{"formula": "Al2Ga2N3P", "sg": "#156", "xc": "DFT-HSE06", "cell volume [Å³]": 102.0, "number of atoms in the cell": 8}
{"formula": "HfMoB2 (hafnium molybdenum boride)", "sg": "#38", "xc": "HSE03", "cell volume [Å³]": 90.78, "number of formula units Z": 2, "volume per atom [Å³]": 11.35}